r²SCAN+rVV10 run on BiSbSe3 (Pnma) finished: isochoric heat capacity (50 K) = 63.0 J/(mol K), isochoric heat capacity (100 K) = 100.0 J/(mol K), isochoric heat capacity (200 K) = 117.5 J/(mol K), isochoric heat capacity (298 K) = 121.5 J/(mol K), isochoric heat capacity (600 K) = 124.0 J/(mol K), isochoric heat capacity (1000 K) = 124.5 J/(mol K)
r2SCAN run on ThLi2P2 (P-3m1) finished: isochoric heat capacity (50 K) = 19.5 J/(mol K), isochoric heat capacity (100 K) = 54.0 J/(mol K), isochoric heat capacity (200 K) = 95.5 J/(mol K), isochoric heat capacity (298 K) = 110.0 J/(mol K), isochoric heat capacity (600 K) = 121.0 J/(mol K), isochoric heat capacity (1000 K) = 123.5 J/(mol K)
r²SCAN+rVV10 run on HgK4As2 (R-3m) finished: isochoric heat capacity (50 K) = 95.9 J/(mol K), isochoric heat capacity (100 K) = 144.2 J/(mol K), isochoric heat capacity (200 K) = 165.9 J/(mol K), isochoric heat capacity (298 K) = 170.1 J/(mol K), isochoric heat capacity (600 K) = 173.6 J/(mol K), isochoric heat capacity (1000 K) = 174.3 J/(mol K)
r²SCAN+U run on Na3CrCl6 (P-31c) finished: isochoric heat capacity (50 K) = 72 J/(mol K), isochoric heat capacity (100 K) = 156 J/(mol K), isochoric heat capacity (200 K) = 217 J/(mol K), isochoric heat capacity (298 K) = 234 J/(mol K), isochoric heat capacity (600 K) = 245 J/(mol K), isochoric heat capacity (1000 K) = 248 J/(mol K)
r²SCAN+U run on Co2ZnSbO6 (P1) finished: isochoric heat capacity (50 K) = 24 J/(mol K), isochoric heat capacity (100 K) = 74 J/(mol K), isochoric heat capacity (200 K) = 151 J/(mol K), isochoric heat capacity (298 K) = 192 J/(mol K), isochoric heat capacity (600 K) = 232 J/(mol K), isochoric heat capacity (1000 K) = 243 J/(mol K)
r2SCAN run on LuPd2Sn (Fm-3m) finished: isochoric heat capacity (50 K) = 55.2 J/(mol K), isochoric heat capacity (100 K) = 84.0 J/(mol K), isochoric heat capacity (200 K) = 95.2 J/(mol K), isochoric heat capacity (298 K) = 97.6 J/(mol K), isochoric heat capacity (600 K) = 99.2 J/(mol K), isochoric heat capacity (1000 K) = 99.6 J/(mol K)
r²SCAN+U run on wurtzite cobalt(II) oxide (CoO) finished: isochoric heat capacity (50 K) = 7.8 J/(mol K), isochoric heat capacity (100 K) = 17.8 J/(mol K), isochoric heat capacity (200 K) = 32.2 J/(mol K), isochoric heat capacity (298 K) = 39.8 J/(mol K), isochoric heat capacity (600 K) = 47.0 J/(mol K), isochoric heat capacity (1000 K) = 48.8 J/(mol K) [lab value: CoO (Fm-3m): heat capacity 55.2 J/(mol K) (298.15 K)]
r2SCAN run on IrYSi (Pnma) finished: isochoric heat capacity (50 K) = 20.1 J/(mol K), isochoric heat capacity (100 K) = 43.5 J/(mol K), isochoric heat capacity (200 K) = 62.7 J/(mol K), isochoric heat capacity (298 K) = 68.7 J/(mol K), isochoric heat capacity (600 K) = 73.2 J/(mol K), isochoric heat capacity (1000 K) = 74.1 J/(mol K)
r2SCAN run on LiAlB14 (Imma) finished: isochoric heat capacity (50 K) = 8 J/(mol K), isochoric heat capacity (100 K) = 34 J/(mol K), isochoric heat capacity (200 K) = 112 J/(mol K), isochoric heat capacity (298 K) = 194 J/(mol K), isochoric heat capacity (600 K) = 322 J/(mol K), isochoric heat capacity (1000 K) = 368 J/(mol K)
r²SCAN+U+rVV10 run on MoN2F5 (Immm) finished: isochoric heat capacity (50 K) = 62.4 J/(mol K), isochoric heat capacity (100 K) = 106.4 J/(mol K), isochoric heat capacity (200 K) = 144.8 J/(mol K), isochoric heat capacity (298 K) = 163.2 J/(mol K), isochoric heat capacity (600 K) = 183.2 J/(mol K), isochoric heat capacity (1000 K) = 191.2 J/(mol K)
r2SCAN run on matlockite-type samarium oxychloride (SmOCl) finished: isochoric heat capacity (50 K) = 16.5 J/(mol K), isochoric heat capacity (100 K) = 36.9 J/(mol K), isochoric heat capacity (200 K) = 56.7 J/(mol K), isochoric heat capacity (298 K) = 64.8 J/(mol K), isochoric heat capacity (600 K) = 72.0 J/(mol K), isochoric heat capacity (1000 K) = 73.8 J/(mol K)
r²SCAN+rVV10 run on Ag2BaGeTe3Se (P1) finished: isochoric heat capacity (50 K) = 113.6 J/(mol K), isochoric heat capacity (100 K) = 162.4 J/(mol K), isochoric heat capacity (200 K) = 188.0 J/(mol K), isochoric heat capacity (298 K) = 193.6 J/(mol K), isochoric heat capacity (600 K) = 198.4 J/(mol K), isochoric heat capacity (1000 K) = 199.2 J/(mol K)
r²SCAN+rVV10 run on H2SeO4 (P212121) finished: isochoric heat capacity (50 K) = 23.8 J/(mol K), isochoric heat capacity (100 K) = 46.9 J/(mol K), isochoric heat capacity (200 K) = 77.7 J/(mol K), isochoric heat capacity (298 K) = 98.7 J/(mol K), isochoric heat capacity (600 K) = 134.4 J/(mol K), isochoric heat capacity (1000 K) = 151.9 J/(mol K)
r2SCAN run on Zr3Ba4O10 (I4/mmm) finished: isochoric heat capacity (50 K) = 90 J/(mol K), isochoric heat capacity (100 K) = 196 J/(mol K), isochoric heat capacity (200 K) = 309 J/(mol K), isochoric heat capacity (298 K) = 359 J/(mol K), isochoric heat capacity (600 K) = 405 J/(mol K), isochoric heat capacity (1000 K) = 416 J/(mol K)
r²SCAN+rVV10 run on BiLa2 (I4/mmm) finished: isochoric heat capacity (50 K) = 47.4 J/(mol K), isochoric heat capacity (100 K) = 66.0 J/(mol K), isochoric heat capacity (200 K) = 72.6 J/(mol K), isochoric heat capacity (298 K) = 73.8 J/(mol K), isochoric heat capacity (600 K) = 74.7 J/(mol K), isochoric heat capacity (1000 K) = 74.7 J/(mol K)
r²SCAN+rVV10 run on CuHo2KSe4 (Cmcm) finished: isochoric heat capacity (50 K) = 80.8 J/(mol K), isochoric heat capacity (100 K) = 148.8 J/(mol K), isochoric heat capacity (200 K) = 184.0 J/(mol K), isochoric heat capacity (298 K) = 192.8 J/(mol K), isochoric heat capacity (600 K) = 197.6 J/(mol K), isochoric heat capacity (1000 K) = 199.2 J/(mol K)